Computed values

When CaV4O9 (P4/n) is calculated with Boltzmann equation in r²SCAN+U (remark: without scattering by spins), the ratio of κ_ph along the most conductive direction to that along the least conductive (300 K, Boltzmann equation, r²SCAN+U) is 2.36, the minimum over directions of the lattice thermal conductivity κ_l at room temperature from Boltzmann transport using r2SCAN with a Hubbard U correction is 4.39 W/(m·K) and the average lattice thermal conductivity at room temperature (r2SCAN+U) is 8.37 W/(m·K).